| Crystal | Space group | Functional | Result |
|---|---|---|---|
| In2AlP2As | P3m1 | GFN1-xTB (tight binding) | volume of the conventional unit cell (6 atoms) 147.6 Å³; volume per atom 24.60 Å³ |
| Ge4TeSe3 | R3m | r2SCAN+rVV10 | unit-cell volume (hexagonal axes) 586.6 Å³; number of formula units Z 3 |